Simulation summary

BiSe2 (C2/m)
functional: r2SCAN with spin–orbit coupling
remark: The undoped crystal's own electrons and holes change the coefficient by 10 μV/K or more up to 10¹⁹ per cm³ at 600 K and up to 10²⁰ at 900 K, and the second set's often at heavier doping and lower temperature too. Those values, of which some even have their sign reversed, hang on the gap, and on giving electrons and holes the same relaxation time. r2SCAN usually makes a gap too narrow. HSE06 gives these bands a gap of 0.45 eV
intrinsic electrical conductivity in the most conductive direction divided by the relaxation time at room temperature: 0.010 ×10¹⁸ per Ω m s
intrinsic electrical conductivity in the most conductive direction divided by the relaxation time at 600 K: 0.49 ×10¹⁸ per Ω m s
intrinsic electrical conductivity in the most conductive direction divided by the relaxation time at 900 K: 2.1 ×10¹⁸ per Ω m s
undoped conductivity-to-relaxation-time ratio in the second most conductive principal direction at room temperature: 0.0062 ×10¹⁸ per Ω m s
undoped conductivity-to-relaxation-time ratio in the second most conductive principal direction at 600 K: 0.35 ×10¹⁸ per Ω m s
undoped conductivity-to-relaxation-time ratio in the second most conductive principal direction at 900 K: 1.7 ×10¹⁸ per Ω m s

AuBa2N (R-3m)
functional: r2SCAN with spin–orbit coupling
remark: The undoped crystal's own electrons and holes change the coefficient by 10 μV/K or more up to 10¹⁸ per cm³ at 600 K and up to 10¹⁹ at 900 K, and the second set's often at heavier doping and lower temperature too. Those values, of which some even have their sign reversed, hang on the gap, and on giving electrons and holes the same relaxation time. r2SCAN usually makes a gap too narrow. HSE06 gives these bands a gap of 0.93 eV
600 K conductivity-to-relaxation-time ratio (undoped): 0.033 ×10¹⁸ per Ω m s
900 K conductivity-to-relaxation-time ratio (undoped): 0.47 ×10¹⁸ per Ω m s